Formula	Symmetry	Functional	Remark	Formation energy [eV/atom]
monoclinic CoIrBi6	C2/m	r2SCAN+rVV10	-	0.04
KAlBr6	P1	r2SCAN+rVV10	-	-1.15
Y2RhAu3Al4	P-4m2	r2SCAN meta-GGA	-	-0.83
trigonal HfZr3Se6Te2	P3m1	mBEEF	doubtful: it includes the strain energy of another functional's geometry	-1.30
tetragonal LuPd2Si2	I4/mmm	r2SCAN meta-GGA	-	-0.91
Fe2Ni12AlGa	I4/mmm	r2SCAN meta-GGA	doubtful: it includes the strain energy of another functional's geometry	-0.24
monoclinic Na2ZnBe2O4	C2/m	r2SCAN meta-GGA	-	-2.12
tetragonal MgBeS2	I-42d	r2SCAN meta-GGA	-	-1.39